- AlNi4U (F-43m, No. 216): DFT-HSE06 conventional cell volume (24 atoms) 313.6 Å³
- Cu2Ge (Fm-3m): rMS-RPBEl unit cell volume 177.9 Å³, number of formula units Z 4
- Sn3Ge (I-42d): DFT-r2SCAN cell volume V 512.0 Å³, number of atoms in the cell 16
- CsCu3O2 (P-3m1, No. 164): PBE+U cell volume 133.7 Å³, number of formula units Z 1